GGA-PBEsol gives LiInGe (F-43m, no. 216) (at the lattice parameters of LiInSn) a density of states within about 0.2 eV of the Fermi level of 0.105 states/eV per atom.
LDA predicts that C15 HfZn2 (Fd-3m, no. 227) (-0.8% equibiaxial strain in (001)) has a density of states within about 0.2 eV of the Fermi level of 1.091 states/eV per atom, an energy relative to the unstrained cell of 1.690 meV/atom and a mean in-plane stress, positive in tension of -2.340 GPa.
LDA predicts that Ag3Sb (P-3m1, no. 164) has a density of states within about 0.2 eV of the Fermi level of 0.306 states/eV per atom.
AM05 predicts that vanadium hemicarbide (V2C) (P-3m1, no. 164) has a density of states within about 0.2 eV of the Fermi level of 0.526 states/eV per atom and a mean Fermi velocity of 2.119 10⁵ m/s.